First-principles data

Ni3FeTe4 (P-43m, No. 215) was studied in DFT (r2SCAN), where its plasma frequency equals 2.20 eV, its rms Fermi velocity equals 2.63 ×10⁵ m/s and its resistivity times mean free path equals 29.3 ×10⁻¹⁶ Ω m².
LaAuAs (P6_3/mmc, No. 194) was studied in DFT (r2SCAN), where its plasma frequency equals 1.07 eV, its rms Fermi velocity equals 3.65 ×10⁵ m/s, its resistivity times mean free path equals 167 ×10⁻¹⁶ Ω m², its lowest plasma frequency equals 0.72 eV, its highest plasma frequency equals 1.21 eV and its resistivity times mean free path along best axis equals 138 ×10⁻¹⁶ Ω m².